Computed values

formula & symmetry & functional & result \\
\hline
C$_{18}$H$_{16}$FNO & P2$_{1}$, monoclinic & r²SCAN+rVV10 & quadrupole coupling size (N) 6.75 MHz; highest NQR line (N) 6.21 MHz; field gradient Vzz (F) 27.4 ×10²¹ V/m²; field gradient's asymmetry (F) 0.16 \\
CaGeTe$_{2}$ & Pm, monoclinic & r²SCAN+rVV10 & energy above hull 47 meV/atom; cohesive energy 3.77 eV/atom; density 5.01 g/cm³; formation energy with spin-orbit coupling -0.943 eV/atom \\
Ba$_{40}$NbGeBi$_{14}$O$_{16}$ & I4/mmm, tetragonal & r²SCAN+rVV10 & density 6.03 g/cm³; energy above competing phases 106 meV/atom; cohesive energy 4.32 eV/atom; states at Fermi level 0.00 per eV per atom \\
Cs$_{2}$AgRhCl$_{6}$ & P-3m1, trigonal & GGA-PBEsol & lowest optical phonon at the zone centre (negative if imaginary) 41.31 cm⁻¹; mean electronic relative permittivity 3.421; long-wavelength refractive index (mean over directions) 1.850 \\